At the r2SCAN level, trigonal Ag₂In₃ (space group P3̄m1, no. 164) shows a cell volume V (Z = 1) of 114.6 Å³.
According to PBEsol, NaLiTe2 (space group P63/mmc) has a cell volume V of 227.2 Å³, a number of formula units Z of 2 and a volume per atom of 28.40 Å³.
According to PET-MAD-S 1.6 (machine-learned potential), tetragonal Ag₇Cu₃ (space group P4/mmm, no. 123) has a cell volume V of 156.1 Å³ and a number of formula units Z of 1.
At the r2SCAN level, L12 NiAu₃ (space group Pm3̄m, no. 221) shows a cell volume V of 63.12 Å³, a number of atoms in the cell of 4 and a volume per atom of 15.78 Å³.
According to r2SCAN, Ta5Ru (space group C2/m) has a cell volume V (Z = 2) of 205.6 Å³.
At the PBE level, trigonal Zn₄SSeTe₂ (space group P3m1, no. 156) shows a cell volume V of 205.3 Å³ and a number of formula units Z of 1.
At the r2SCAN+rVV10 level, orthorhombic Mg₂ZnTe₃ (space group Cmc2₁, no. 36) shows a cell volume V of 759.1 Å³ and a number of atoms in the cell of 24.
According to PET-MAD-S 1.6 (machine-learned potential), rhombohedral Pb₄ZnSe₅ (space group R3̄m, no. 166) has a cell volume V (hexagonal axes) of 814.0 Å³ and a number of formula units Z of 3.
According to r2SCAN+rVV10, rhombohedral SnW₂Se₆ (space group R3̄m, no. 166) has a cell volume V (hexagonal axes, 27 atoms) of 639.9 Å³.
At the PET-OMat-S (machine-learned potential) level, trigonal MgCd₃S₄ (space group P3m1, no. 156) shows a cell volume V of 203.2 Å³ and a number of atoms in the cell of 8.
At the r2SCAN level, AlSiTaO6 (space group P42nm) shows a cell volume V of 169.8 Å³ and a number of atoms in the cell of 18.
According to PET-OMAD-S (machine-learned potential), cubic PtCuAl₂ (space group Fm3̄m, no. 225) has a cell volume V of 218.4 Å³ and a number of formula units Z of 4.
At the r2SCAN+rVV10 level, cubic Rb₆OSI₂ (space group Fm3̄m, no. 225) shows a cell volume V (Z = 4) of 1600 Å³.
At the r2SCAN+U+rVV10 level, triclinic Tl₂PbFeBr₆ (space group P1̄, no. 2) shows a cell volume V of 321.5 Å³ and a number of formula units Z of 1.
At the r2SCAN level, cubic NaMn₇O₁₂ shows a cell volume V (40 atoms) of 388.0 Å³.
At the r2SCAN level, CaMnAs2 (space group P4/nmm) shows a cell volume V (8 atoms) of 168.3 Å³.
At the PBEsol level, cubic ScNbMnFe (space group F4̄3m, no. 216) shows a cell volume V (Z = 4) of 225.5 Å³ and a volume per atom of 14.09 Å³.
At the LDA level, rhombohedral RbAuF₆ (space group R3̄m, no. 166) shows a cell volume V (hexagonal axes) of 345.6 Å³ and a number of atoms in the cell of 24.
At the HSEsol level, tetragonal HfIr (space group P4/mmm, no. 123) shows a cell volume V of 33.76 Å³, a number of atoms in the cell of 2 and a volume per atom of 16.88 Å³.
At the PET-MAD-S 1.6+D3(BJ) (machine-learned potential) level, cubic Sr₂ZrTiO₆ (space group Fm3̄m, no. 225) shows a cell volume V (40 atoms) of 516.1 Å³.
According to r2SCAN, cubic Ta₃Au₂N (space group P4₁32, no. 213) has a cell volume V of 357.1 Å³ and a number of formula units Z of 4.
According to r2SCAN, monoclinic Ga₆PNAs₃Sb (space group Pm, no. 6) has a cell volume V of 251.7 Å³ and a number of atoms in the cell of 12.
According to r2SCAN+D4, orthorhombic LaSeCl (space group Pnma, no. 62) has a cell volume V (12 atoms) of 302.5 Å³.
At the LAK level, β-Ba₂TiO₄ shows a cell volume V (Z = 4) of 512.1 Å³.
According to PBEsol, trigonal Li₃Ag₃H₅Br (space group P3m1, no. 156) has a cell volume V (12 atoms) of 136.3 Å³.
At the PET-OMAD-S (machine-learned potential) level, tetragonal ZrCuGeP (space group P4/nmm, no. 129) shows a cell volume V of 122.2 Å³, a number of formula units Z of 2 and a volume per atom of 15.27 Å³.
At the r2SCAN level, trigonal ScHf₂Tl₂N₂ (space group P3̄m1, no. 164) shows a cell volume V of 118.0 Å³ and a number of atoms in the cell of 7.
According to PBEsol, AlB2-type ScB₂ (space group P6/mmm, no. 191) has a cell volume V of 29.48 Å³ and a number of atoms in the cell of 3.
At the PET-OMat-S (machine-learned potential) level, hexagonal LiS (space group P6₃/mmc, no. 194) shows a cell volume V (8 atoms) of 131.1 Å³.
According to r2SCAN+rVV10, TiVO4 (space group Pmc21) has a cell volume V of 129.1 Å³ and a number of atoms in the cell of 12.
At the r2SCAN level, TiAgB (space group Cmcm) shows a cell volume V (Z = 4) of 151.2 Å³ and a volume per atom of 12.60 Å³.
According to r2SCAN, orthorhombic Mg₁₁Ag₄Zn₉ (space group Cmmm, no. 65) has a cell volume V of 846.2 Å³ and a number of formula units Z of 2.